{"formula": "MgAg2ZnIn", "sg": "P3m1", "xc": "r2SCAN", "intraband plasma frequency [eV]": 6.64, "root-mean-square Fermi velocity [×10⁵ m/s]": 11.6, "bulk resistivity × electron mean free path [×10⁻¹⁶ Ω m²]": 13.2, "min. plasma freq. [eV]": 6.61, "largest intraband plasma frequency [eV]": 6.65, "best-axis ρλ [×10⁻¹⁶ Ω m²]": 12.9}
{"formula": "CaPb2S3", "sg": "I4/mmm", "xc": "PBEsol", "V/N [A^3/atom]": 24.8}
{"formula": "Rb3AuGe4", "sg": "Pmmn", "xc": "r2SCAN", "low-frequency dielectric constant": 11.8}
{"formula": "Y2GeNbN5", "sg": "Cmc2_1", "case": "hole carriers", "xc": "r2SCAN+SOC", "remark": "The undoped crystal's own electrons and holes change the coefficient by 10 μV/K or more up to 10¹⁸ per cm³ at 600 K and up to 10¹⁹ at 900 K, and the second set's often at heavier doping and lower temperature too. Those values, of which some even have their sign reversed, hang on the gap, and on giving electrons and holes the same relaxation time. r2SCAN usually makes a gap too narrow. HSE06 gives these bands a gap of 1.09 eV", "maximum S²σ/τ at 300 K for abs(S) ≥ 100 μV/K [×10¹⁰ W/(m K² s)]": 4.3}
{"formula": "Ba3MgNp2O9", "sg": "P-3m1", "xc": "r2SCAN shifted to the HSE06 gap", "calculated absorption onset energy minus bandgap [eV]": 0.04, "threshold energy for direct absorption of 10 per micrometer [eV]": 3.28, "α at 589 nm (direct transitions only) [per μm]": 0.00, "ideal solar cell efficiency η (thickness L = 0.5 μm, direct absorption) [%]": 8.7}
{"formula": "Zr5Zn2Sn", "sg": "Fmmm", "xc": "PBEsol", "a-axis lattice constant [Å]": 10.14, "b-axis lattice constant [Å]": 10.14, "c lattice constant [Å]": 12.58}
{"formula": "SrPt5", "sg": "P6/mmm", "case": "neutral point defect Ar_i, cell size N_atoms = 36", "xc": "HSE06", "DOS near EF (about ±0.4 eV) [states/eV per atom]": 0.500}
{"formula": "Hf3RhCo4Ir4", "sg": "P2/m", "xc": "r2SCAN", "DOS near EF (about ±0.4 eV) [states/eV per atom]": 0.614, "spin polarization P close to the Fermi level [%]": -37.95, "largest on-site spin moment [μ_B]": 1.887}